Within SevenNet-0 (machine-learned potential), Ta8Nb2VMo intermetallic in I4/mmm is found to have a volume of 17.7 Å³ per atom.
copper aluminum telluride (CuAlTe2) in Pmm2 was studied in PBEsol, where its volume equals 26.9 Å³ per atom.